Computed values

crystal & space group & functional & remark & result \\
\hline
monoclinic tungsten diphosphide & - & PBEsol & - & conventional cell volume (Z = 4) 173.0 Å³ \\
La$_{4}$MgZn$_{2}$Al & R-3m, #166 & r2SCAN & - & unit-cell volume (hexagonal axes, 24 atoms) 673.4 Å³ \\
half-Heusler NbFeBi & F-43m, #216 & revTPSS & - & cell volume V (Z = 4) 218.2 Å³ \\
BaIr$_{2}$Al$_{3}$ & Cmcm, #63 & r2SCAN & - & conventional cell volume (24 atoms) 473.0 Å³ \\
Li$_{2}$ZrCoCu$_{2}$Al$_{3}$ & Amm2, #38 & r2SCAN & - & unit-cell volume 261.8 Å³; number of atoms in the cell 18 \\
TaWMo$_{4}$RuIr & Pmm2, #25 & vdW-DF3-opt1 & - & unit-cell volume 123.9 Å³; number of formula units Z 1 \\
Cs$_{2}$SrSn$_{2}$S$_{4}$ & C2/m, #12 & r2SCAN & - & conventional cell volume (Z = 2) 586.2 Å³ \\
B2 rhodium aluminide & - & HSE06 & - & cell volume 26.15 Å³; number of formula units Z 1 \\
MgVO3 & Pm-3m & CHGNet 0.3.0 (machine-learned potential) & - & cell volume 54.84 Å³; number of atoms in the cell 5 \\
Li$_{5}$AuO$_{4}$ & C2/m, #12 & PBE0 & - & unit cell volume 202.8 Å³; number of atoms in the cell 20 \\
lutetium stannate & Fd-3m, #227 & PBEsol & - & unit cell volume 1089 Å³; number of atoms in the cell 88 \\
Bi2O2Se & I4/mmm & PET-OMAD-S+D3(BJ) (machine-learned potential) & - & unit-cell volume (10 atoms) 175.6 Å³; volume per atom 17.55 Å³ \\
Rb$_{4}$Au$_{6}$Se$_{3}$S$_{2}$ & P-62c, #190 & r2SCAN+rVV10 & - & volume of the conventional unit cell (30 atoms) 876.0 Å³ \\
TlMgAlCl$_{6}$ & P312, #149 & r2SCAN & - & unit cell volume 246.0 Å³; number of atoms in the cell 9 \\
LaFeAl$_{2}$O$_{6}$ & P4/mmm, #123 & SevenNet-l3i5 (machine-learned potential) & not the ground state & unit cell volume (Z = 1) 103.4 Å³ \\
CaAlGe & Pnma, #62 & r2SCAN & - & cell volume 260.6 Å³; number of atoms in the cell 12 \\
AuCuSn$_{2}$ & R3, #146 & PBE & - & volume of the unit cell (hexagonal axes, Z = 9) 779.1 Å³; volume per atom 21.64 Å³ \\
SrPdNiSb2 & P4/nmm & r2SCAN & - & unit-cell volume (10 atoms) 222.4 Å³; volume per atom 22.24 Å³ \\
FeCoCu & P3m1, #156 & PBEsol & - & conventional cell volume (Z = 1) 32.44 Å³ \\
Ti8Ge16O47Te & P1 & HSE06 & - & cell volume (72 atoms) 942.5 Å³ \\
BaIr$_{3}$B$_{2}$ & P6/mmm, #191 & LDA & - & conventional cell volume (Z = 1) 82.97 Å³; volume per atom 13.83 Å³ \\
CaAl$_{3}$ & Fm-3m, #225 & PBEsol & - & unit cell volume 317.8 Å³; number of formula units Z 4 \\
ZnTlAlS3Te & P1 & PET-OMat-S (machine-learned potential) & - & unit cell volume (7 atoms) 182.3 Å³ \\
LiPtBr$_{4}$ & P2$_{1}$/c, #14 & r2SCAN+rVV10 & - & unit-cell volume (12 atoms) 299.4 Å³ \\